DFT results

formula	symmetry	functional	result
In2C3N6	R32	DFT (PBEsol)	unit cell volume (hexagonal axes, Z = 3) 474.7 Å³; volume per atom 14.38 Å³
Hg3Zn3Se4Te2	Cm, no. 8	DFT (PBEsol)	cell volume V (24 atoms) 658.6 Å³
NaLaS2	I41/amd, no. 141	DFT (PBEsol)	conventional cell volume (16 atoms) 396.2 Å³; volume per atom 24.76 Å³
TiNbS4	Cmmm, no. 65	DFT (PBE)	volume of the conventional unit cell (Z = 2) 242.1 Å³; volume per atom 20.18 Å³
B20 MnSi	P213, no. 198	r2SCAN meta-GGA	unit cell volume 94.59 Å³; number of atoms in the cell 8
ordered PbZn1.5Cd0.5O3	C2, no. 5	SevenNet-l3i5 (machine-learned potential)	unit cell volume (24 atoms) 334.1 Å³
Li3Mn2CrO6	C2/m, no. 12	r²SCAN+U	cell volume (24 atoms) 215.3 Å³
ErMn6Ge6	P6/mmm, no. 191	r2SCAN meta-GGA	cell volume (Z = 1) 188.0 Å³; volume per atom 14.46 Å³
Pb2OFI	Cmme, no. 67	MS1	unit cell volume (20 atoms) 488.9 Å³
FeMo2O4	I41/amd, no. 141	r²SCAN+U	unit cell volume (Z = 4) 341.0 Å³
YScPt2	P4/mmm, no. 123	DFT (PBEsol)	unit cell volume (4 atoms) 75.52 Å³
ZrZnGa2	P4/mmm, no. 123	r2SCAN meta-GGA	unit-cell volume 66.08 Å³; number of formula units Z 1
Fe2CoPdB4	Pm, no. 6	DFT (PBEsol)	cell volume V 66.05 Å³; number of formula units Z 1; volume per atom 8.257 Å³
NiSn2	Fm-3m	MACE-MPA-0 (machine-learned potential)	cell volume 251.6 Å³; number of formula units Z 4
TaW3Mo4	P2/m, no. 10	HSE06 hybrid DFT	unit cell volume 126.7 Å³; number of formula units Z 1
defect chalcopyrite ZnGa2Te4	-	PET-OMAD-S (machine-learned potential)	unit-cell volume (14 atoms) 413.3 Å³; volume per atom 29.52 Å³
ordered PdGe0.25Si0.75	Pm, no. 6	DFT (PBEsol)	unit cell volume (8 atoms) 118.9 Å³
CsK2At3	P-3m1, no. 164	DFT (PBEsol)	cell volume (6 atoms) 302.3 Å³
V6FePd	Pm-3, no. 200	DFT (PBE)	unit cell volume (8 atoms) 105.8 Å³
Cs2TeCl4IBr	I4mm	mBEEF	unit cell volume 683.7 Å³; number of atoms in the cell 18; volume per atom 37.98 Å³
Sr2CdI6	P-31m, no. 162	r²SCAN+D3(BJ)	cell volume 386.1 Å³; number of formula units Z 1; volume per atom 42.90 Å³
RaPdBr6	R-3m, no. 166	r2SCAN meta-GGA	volume of the unit cell (hexagonal axes) 759.5 Å³; number of formula units Z 3; volume per atom 31.64 Å³
ScBi	P63/mmc	MACE-MPA-0 (machine-learned potential)	conventional cell volume (8 atoms) 220.1 Å³; volume per atom 27.51 Å³
CoNi5Al9	R3, no. 146	PET-OMat-S (machine-learned potential)	volume of the unit cell (hexagonal axes, 45 atoms) 620.4 Å³
HCl	P63/m, no. 176	r²SCAN+rVV10	conventional cell volume 226.1 Å³; number of formula units Z 6
CaAu4P2	R-3m, no. 166	r2SCAN meta-GGA	cell volume (hexagonal axes) 400.3 Å³; number of formula units Z 3
Ti2Cu3Ga3	Pmmm, no. 47	r2SCAN meta-GGA	unit cell volume 111.8 Å³; number of formula units Z 1
CuAu-I ordered InGaAs2	P-4m2	PET-OMat-S (machine-learned potential)	volume of the conventional unit cell 106.8 Å³; number of formula units Z 1
PaOBr3	C2/m, no. 12	r²SCAN+D3(BJ)	unit cell volume (20 atoms) 582.5 Å³; volume per atom 29.13 Å³
Cs3ScF6	Fm-3m, no. 225	DFT (PBEsol)	cell volume V (Z = 4) 877.2 Å³; volume per atom 21.93 Å³
BaZnBiF	P4/nmm	r2SCAN meta-GGA	unit-cell volume (8 atoms) 200.8 Å³; volume per atom 25.09 Å³
Tb3NS3	Pnma	r²SCAN+rVV10	unit-cell volume (Z = 4) 586.0 Å³